First-principles data

DFT-r2SCAN predicts that orthorhombic RbCuZrS3 [Cmcm, no. 63] has a conventional cell volume (Z = 4) of 545.8 Å³ and a volume per atom of 22.74 Å³.
HISS+SOC predicts that tetragonal CuInSn [P42/mmc, no. 131] has a conventional cell volume (Z = 2) of 128.3 Å³.
MACE-MPA-0 (machine-learned potential) gives ScVZn2 [P4/mmm] a conventional cell volume (Z = 1) of 65.11 Å³ and a volume per atom of 16.28 Å³.
DFT-PBE predicts that beta-TaNO [P21/c, no. 14] has a conventional cell volume of 130.4 Å³ and a number of formula units Z of 4.
DFT-r2SCAN gives rhombohedral NiMnF6 [R-3, no. 148] a conventional cell volume (hexagonal axes) of 273.8 Å³ and a number of formula units Z of 3.
SevenNet-l3i5 (machine-learned potential) predicts that tetragonal Lu4Pd5In [P4/mmm, no. 123] has a conventional cell volume (10 atoms) of 199.9 Å³.
PET-OMat-S (machine-learned potential) predicts that Cu2ZnSnSe4 [I-42m] has a conventional cell volume (16 atoms) of 381.8 Å³.
DFT-HSE06 predicts that tetragonal BaAg3Ge [I4mm, no. 107] has a conventional cell volume of 244.1 Å³ and a number of formula units Z of 2.
DFT-r2SCAN gives monoclinic BaCa2Ag2 [P21/m, no. 11] a conventional cell volume (Z = 2) of 339.6 Å³.
r²SCAN+rVV10 predicts that monoclinic Ag4Br2Cl2F [C2/m, no. 12] has a conventional cell volume (Z = 2) of 387.7 Å³ and a volume per atom of 21.54 Å³.
DFT-r2SCAN gives cubic strontium titanium oxide a conventional cell volume of 59.93 Å³ and a number of atoms in the cell of 5.
r²SCAN+D3(BJ)-ATM predicts that Y2PdGa [Fm-3m] has a conventional cell volume (Z = 4) of 352.0 Å³ and a volume per atom of 22.00 Å³.
DFT-PBEsol predicts that Al2BNP2 [Cm] has a conventional cell volume (Z = 2) of 166.1 Å³.
DFT-r2SCAN gives trigonal Ni15Si24Bi [P3m1, no. 156] a conventional cell volume (Z = 1) of 536.8 Å³.
DFT-r2SCAN predicts that trigonal neodymium oxycyanamide (Nd2O2(CN2)) [P-3m1, no. 164] has a conventional cell volume of 109.8 Å³ and a number of formula units Z of 1.
DFT-PBEsol predicts that trigonal AgAs [P-3m1, no. 164] has a conventional cell volume (Z = 2) of 85.17 Å³.